| crystal | symmetry | method | result |
|---|---|---|---|
| Si | C2/m | r2SCAN | unit cell volume (148 atoms) 2972 Å³ |
| cubic VAcO₃ | Pm3̄m | r2SCAN | unit cell volume 62.15 Å³; number of atoms in the cell 5; volume per atom 12.43 Å³ |
| monoclinic Na₂(C₃H₆O₄SCl)₂·H₂O | C2/c | r2SCAN+rVV10 | cell volume 1478 Å³; number of formula units Z 4 |
| tetragonal Pd₁₄CrGe | P4/mmm | r2SCAN | unit cell volume 237.0 Å³; number of atoms in the cell 16 |
| rhombohedral (C₂H₃N)(CNI) | R3m | r2SCAN+D4 | unit cell volume (hexagonal axes, Z = 3) 437.4 Å³ |
| orthorhombic Cr₂HfCP | Cmcm | r2SCAN | volume of the unit cell (20 atoms) 248.8 Å³ |
| orthorhombic SiSe | Pnma | r2SCAN+rVV10 | volume of the unit cell (Z = 4) 173.1 Å³ |
| orthorhombic CsRbGa₂O₇B₂ | C222₁ | r2SCAN | volume of the conventional unit cell (Z = 4) 962.0 Å³ |